Simulation summary

r2SCAN predicts that Ho3ReO7 (C222_1, no. 20) has an electron DOS effective mass of 5.2 m0, an effective DOS N_c (T = 300 K) of 3e+20 per cm³, a separation between the lowest conduction band and the next one of the same spin of 0.63 eV, a hole effective mass of 3.1 m0, a hole DOS mass m_dh of 3.3 m0 and an effective valence band density of states (300 K) of 1.5e+20 per cm³. r2SCAN predicts that a (111)-oriented antiperovskite Mn3IrN surface (top layer half a layer of N, then Mn3Ir) has a γ_avg of 2.05 J/m^2 and a tensile surface stress averaged over both faces and all in-plane directions of 0.9 N/m. PET-MAD-S 1.6 (machine-learned potential) predicts that Cs2CaI2Cl2 (I4/mmm) has a bulk modulus B_0 of 13 GPa. HSE06 predicts that SnSiGe2 (P-4m2, no. 115) (-0.75% (001) biaxial strain) has a computed band gap of 0.64 eV. r2SCAN predicts that EuRuO4 (Pbcn) has a ΔE to next VB (same spin) of 0.00 eV. r2SCAN+rVV10 predicts that Pd2InF8 (C2/m) has a per-atom electron population of the occupied Pd(4d) states of 8.1, a barycentre of the filled part of the Pd 4d band referenced to the Fermi energy of -2.68 eV, a per-atom electron population of the occupied In(5s) states of 0.4, a barycentre of the filled part of the In 5s band referenced to the Fermi energy of -7.59 eV, a per-atom electron population of the occupied In(5p) states of 0.5 and a barycentre of the filled part of the In 5p band referenced to the Fermi energy of -5.88 eV. r2SCAN predicts that Hf4PdAg (P4/mmm) has a nearest-neighbour bond length d(Hf–Pd) of 2.88 Å and a nearest-neighbour bond length d(Hf–Ag) of 3.00 Å. r2SCAN+U gives CaCu3Ga2Ru2O12 (Pn-3, no. 201) a Bader partial charge averaged over Ca sites of 1.62 e, a Bader partial charge averaged over Cu sites of 1.22 e, a Bader partial charge averaged over Ga sites of 2.04 e, a Bader partial charge averaged over Ru sites of 2.12 e and a Bader partial charge averaged over O sites of -1.13 e. r2SCAN+U predicts that 4H-BaSrMn2O6 has a slope of E_g versus pressure of 21.5 meV/GPa, a computed volume deformation potential of the band gap a_V of -2.95 eV, a computed derivative of the smallest direct gap with respect to ln V of -2.95 eV, a slope of ln(magnetic moment) vs. ln(volume) of 0.42 and a bulk modulus B of 137 GPa. r2SCAN predicts that TaIr (Pmma, no. 51) has an ε_1 at 633 nm of 5.1 and an imaginary part of the relative permittivity at 633 nm of 21. r2SCAN+rVV10 predicts that amorphous Ti7.3Te26O66.7 (remark: a learned potential made the glass; this method failed its lab check; its conductivities tend to be low) has an Allen-Feldman thermal conductivity at 100 K of 0.327 W m⁻¹ K⁻¹, an Allen-Feldman thermal conductivity at 150 K of 0.432 W m⁻¹ K⁻¹, an Allen-Feldman thermal conductivity at 200 K of 0.509 W m⁻¹ K⁻¹, an Allen-Feldman thermal conductivity at 250 K of 0.564 W m⁻¹ K⁻¹, an Allen-Feldman thermal conductivity at 400 K of 0.656 W m⁻¹ K⁻¹ and an Allen-Feldman thermal conductivity at 500 K of 0.685 W m⁻¹ K⁻¹. r2SCAN predicts that a (100)-oriented RuZn3 surface (I4/mmm, no. 139) (thickness t = 3.7 Å) has a mean nearest-neighbor separation of 2.481 Å, a slab thickness d between the centres of the outermost atoms of 4.197 Å and a shortest interatomic contact of 2.434 Å. optB88-vdW predicts that a neutral silicon monovacancy (site 1 of 4) in CSi7 (P-4m2, no. 115) (32 atoms/cell) has a D(E) averaged from about 0.4 eV below to about 0.4 eV above E_F of 0.177 states/eV per atom. HSE06 gives Bi12TiO20 (I23) a computed band gap of 3.53 eV. As measured, it has a band gap of 3.1 eV (sillenite, single crystal). r2SCAN+rVV10 predicts that C6H14Cl6N2Pt (R-3m, no. 166) has a G of 8.9 GPa, a Young's modulus of 23.3 GPa, a Poisson ratio (ν) of 0.32, a density of 2.74 g/cm³, a bulk modulus B of 20.7 GPa and a universal anisotropy of 3.1. r2SCAN+U and HSE06 predicts that CaCoGe2O6 (C2/c) has a static dielectric constant ε_0 of 9.2.